With MACE-MPA-0 (machine-learned potential), we obtain for Ta₃Mn intermetallic (P4/mmm, tetragonal) a volume of the conventional unit cell of 65.37 Å³, a number of atoms in the cell of 4 and a volume per atom of 16.34 Å³.
With DFT-r2SCAN, we obtain for V₂GaC (vanadium gallium carbide) (R3m, rhombohedral) a volume of the conventional unit cell (hexagonal axes, Z = 3) of 141.0 Å³.
Calculations on Zr₄BN₃ (Pm-3m, cubic) with DFT-r2SCAN yield a volume of the conventional unit cell of 101.0 Å³, a number of atoms in the cell of 8 and a volume per atom of 12.62 Å³.
With PET-OMAD-S (machine-learned potential), we obtain for LiIr intermetallic (P-6m2, hexagonal) a volume of the conventional unit cell of 26.26 Å³ and a number of formula units Z of 1.
Calculations on TmNi₂B₂C (I4/mmm, tetragonal) with BEEF-vdW yield a volume of the conventional unit cell (Z = 2) of 129.4 Å³.
With DFT-r2SCAN, we obtain for V₂Fe₅ intermetallic (I4/mmm, tetragonal) a volume of the conventional unit cell (14 atoms) of 169.5 Å³.
With DFT-PBEsol, we obtain for marcasite-type RuP2 (Pnnm) a volume of the conventional unit cell of 85.69 Å³, a number of atoms in the cell of 6 and a volume per atom of 14.28 Å³.
Calculations on Al₃InP₄ (aluminum indium phosphide) (P-43m, cubic) with CHGNet 0.3.0 (machine-learned potential) yield a volume of the conventional unit cell of 175.3 Å³, a number of formula units Z of 1 and a volume per atom of 21.91 Å³.